First-principles data

When Fe₂RuBr₈ (space group #12) is calculated with r2SCAN+U+rVV10, the electron density-of-states effective mass is 7.5 m_0, the N_c at 300 K is 5.2e+20 per cm³, the separation between the lowest conduction band and the next one of the same spin is 0.26 eV, the valence-band hole effective mass is 4.3 m_0, the DOS effective mass m*_DOS (holes) is 4.3 m_0 and the VB effective density of states at 300 K is 2.2e+20 per cm³.

We ran r2SCAN+rVV10 on GdSiTe3 (space group R-3) and found that its electron density-of-states effective mass is 2.9 m_0, its N_c at 300 K is 1.3e+20 per cm³, its separation between the lowest conduction band and the next one of the same spin is 0.16 eV, its valence-band hole effective mass is 1.4 m_0, its DOS effective mass m*_DOS (holes) is 2.9 m_0 and its VB effective density of states at 300 K is 1.2e+20 per cm³.